DFT results

Pnma Pd3B(010)/Fd-3m MgAl2O4(111) by r2SCAN+rVV10 (remark: this method failed a lab check: work of separation) => work per unit area to separate the interface into two free surfaces 2.55 J m-2
monoclinic Ga2 In3 Ni4 [C2/m] by DFT-r2SCAN => real part of the dielectric function at 633 nm -1.4, imaginary part of the relative permittivity at 633 nm 16
ScFe4Al8 [I4/mmm] by DFT-r2SCAN => lattice vibrational free energy at 50 K 48 meV atom⁻¹, lattice vibrational free energy at 100 K 47 meV atom⁻¹, lattice vibrational free energy at 200 K 37 meV atom⁻¹, lattice vibrational free energy at 298 K 18 meV atom⁻¹, lattice vibrational free energy at 600 K -81 meV atom⁻¹, lattice vibrational free energy at 1000 K -270 meV atom⁻¹
hexagonal Bi1 La1 Li1 [P63/mmc] by r2SCAN+rVV10 => E_form -0.90 eV atom⁻¹
Rb6OSI2 [Fm-3m] by r2SCAN+rVV10 => formation energy relative to the convex hull 61 meV atom⁻¹, cohesive energy per atom 2.74 eV atom⁻¹, crystal density 3.38 g/cm³, formation energy per atom including spin-orbit coupling -1.349 eV atom⁻¹
orthorhombic Li14 O14 Pb3 Rb2 [Immm] by DFT-r2SCAN => ion-clamped dielectric constant 3.47, ionic dielectric constant ε_ion 7.56, refractive index n 1.86, birefringence Δn 0.066, below-bandgap Fresnel reflectance 0.091, clamped-ion polarisability 40.0 Å³ per formula unit
trigonal Ga2 Sc1 Sr1 Zn2 [P-3m1] by PET-OMat-S (machine-learned potential) => bulk elastic modulus 51 GPa
MoS2 on MgAl2S4 by r2SCAN+rVV10 with HSE06 band edges => conduction-band offset (MoS2 minus MgAl2S4) -1.220 eV
orthorhombic O4 Pt1 Sr2 [Cmmm] by PBE0-1/3 => calculated lowest direct bandgap 4.452 eV
(11-20) rhombohedral As1 B4 P2 Sb1 surface [R3m], film thickness 8.4 Å by HISS => calculated band gap 1.22 eV
Y3Si5/SiGe(001) interface by r2SCAN with HSE06 band edges => n-type Schottky barrier 0.43 eV, p-type Schottky barrier 0.60 eV
Sc2Ni3Zn [P63/mmc] by DFT-r2SCAN => 400–700 nm absorption cross section per volume of a sphere in water in the small-particle limit 17 μm²/μm³, 700–1350 nm absorption cross section per volume of a sphere in water in the small-particle limit 3.9 μm²/μm³